P-type conduction in tetragonal ordered Cd0.5Zn0.5O (space group #115) was studied in r2SCAN + SOC (remark: The undoped crystal's own electrons and holes change the coefficient by 10 μV/K or more up to 10¹⁹ per cm³ at 600 K and up to 10²⁰ at 900 K, and the second set's often at heavier doping and lower temperature too. Those values, of which some even have their sign reversed, hang on the gap, and on giving electrons and holes the same relaxation time. r2SCAN usually makes a gap too narrow. HSE06 gives these bands a gap of 1.44 eV), where its maximum S²σ/τ at 300 K for abs(S) ≥ 100 μV/K equals 14 ×10¹⁰ W/(m K² s).
Free carriers (electrons) in orthorhombic NaZnSiO3(OH) (space group #19) was studied in HSE06 + SOC, where its (S²σ/τ)_max at T = 600 K equals 7.8 ×10¹⁰ W/(m K² s) and its (S²σ/τ)_max at T = 900 K equals 14 ×10¹⁰ W/(m K² s).
P-type conduction in tetragonal AgCuAl2Se4 (silver copper aluminum selenide) (space group #121) was studied in HSE06 + SOC, where its maximum S²σ/τ at 300 K for abs(S) ≥ 100 μV/K equals 9.4 ×10¹⁰ W/(m K² s).
Free carriers (electrons) in cubic perovskite strontium zirconium trioxide was studied in r2SCAN + SOC, where its maximum S²σ/τ at 300 K for abs(S) ≥ 100 μV/K equals 12 ×10¹⁰ W/(m K² s).
Within HSE06 + SOC, free carriers (electrons) in orthorhombic Zn2VN3 (zinc vanadium nitride) (space group #36) is found to have a (S²σ/τ)_max at T = 300 K of 3.7 ×10¹⁰ W/(m K² s), a (S²σ/τ)_max at T = 600 K of 9.9 ×10¹⁰ W/(m K² s) and a (S²σ/τ)_max at T = 900 K of 17 ×10¹⁰ W/(m K² s).
Free carriers (electrons) in triclinic CuP10 (copper phosphide) (space group #2) was studied in r2SCAN + SOC (remark: The undoped crystal's own electrons and holes change the coefficient by 10 μV/K or more up to 10¹⁸ per cm³ at 900 K, and the second set's often at heavier doping and lower temperature too. Those values hang on the gap, and on giving electrons and holes the same relaxation time. r2SCAN usually makes a gap too narrow. HSE06 gives these bands a gap of 1.67 eV), where its (S²σ/τ)_max at T = 300 K equals 11 ×10¹⁰ W/(m K² s), its (S²σ/τ)_max at T = 600 K equals 19 ×10¹⁰ W/(m K² s) and its (S²σ/τ)_max at T = 900 K equals 23 ×10¹⁰ W/(m K² s).
Within HSE06 + SOC, p-type conduction in beta-tricadmium tellurate is found to have a (S²σ/τ)_max at T = 300 K of 22 ×10¹⁰ W/(m K² s), a (S²σ/τ)_max at T = 600 K of 29 ×10¹⁰ W/(m K² s) and a (S²σ/τ)_max at T = 900 K of 31 ×10¹⁰ W/(m K² s).
Free carriers (electrons) in triclinic ZnIn2TeS3 (space group #1) was studied in HSE06 + SOC, where its (S²σ/τ)_max at T = 300 K equals 1.8 ×10¹⁰ W/(m K² s), its (S²σ/τ)_max at T = 600 K equals 4.8 ×10¹⁰ W/(m K² s) and its (S²σ/τ)_max at T = 900 K equals 11 ×10¹⁰ W/(m K² s).